Simulation summary

Formula  Symmetry  Functional  Result
orthorhombic Mg1 Te6 Zn5  Pmm2  DFT-PBEsol  unit cell volume (12 atoms) 345.2 Å³
SnGe4Se4Te  R3m  DFT (LDA)  unit cell volume (hexagonal axes, 30 atoms) 695.7 Å³
B2 LaMg  -  PET-OMAD-S (machine-learned potential)  volume of the unit cell (Z = 1) 60.08 Å³
monoclinic Ag2 F5  C2/m  DFT (r2SCAN)  volume of the conventional unit cell 397.9 Å³; number of atoms in the cell 28; volume per atom 14.21 Å³
Ag3Au3In  R3  DFT (r2SCAN)  volume of the conventional unit cell (hexagonal axes, Z = 3) 377.6 Å³
wurtzite InP  P6₃mc  GFN1-xTB (tight binding)  unit-cell volume (4 atoms) 106.8 Å³
orthorhombic Nb2 Se5 Ta1  Cmcm  r2SCAN+rVV10  unit cell volume 1359 Å³; number of atoms in the cell 64
tetragonal Ga1 Mg3 Pt4  I4/mmm  DFT (r2SCAN)  unit-cell volume 243.2 Å³; number of formula units Z 2
monoclinic Al1 O6 Pb1 Sn1 Ti1  Pm  N12  volume of the unit cell (10 atoms) 122.1 Å³; volume per atom 12.21 Å³
tetragonal C1 Cd2 K4 S2  P4/mmm  DFT (r2SCAN)  volume of the conventional unit cell (Z = 1) 243.0 Å³
triclinic Ag1 Au6 O14 Sc7  P1̄  DFT (r2SCAN)  conventional cell volume (28 atoms) 386.1 Å³
2H delafossite CuAlO₂  -  DFT-PBE  volume of the unit cell 81.97 Å³; number of atoms in the cell 8
TlSO3F  P21/m  rev-vdW-DF2  cell volume V 203.0 Å³; number of atoms in the cell 12
orthorhombic ordered Ga₀.₆Al₀.₄N  Imm2  PET-OMat-S (machine-learned potential)  unit cell volume (20 atoms) 226.0 Å³; volume per atom 11.30 Å³
AlB2-type TiB2  P6/mmm  DFT (LDA)  cell volume V (3 atoms) 24.55 Å³; volume per atom 8.183 Å³
Ba3SrSn2O6  P-3m1  SevenNet-0 (machine-learned potential)  unit-cell volume 246.9 Å³; number of formula units Z 1